DFT results

* 2H-copper(I) ferrite: GW (G0W0 from r2SCAN) quasi-particle pole strength at the valence band top 0.65, quasiparticle weight at the conduction band minimum 0.60
* MgNiRuP2 (I-4m2): r2SCAN meta-GGA real part of the dielectric function at 633 nm -2.9, imaginary part of the dielectric constant at a wavelength of 633 nm 16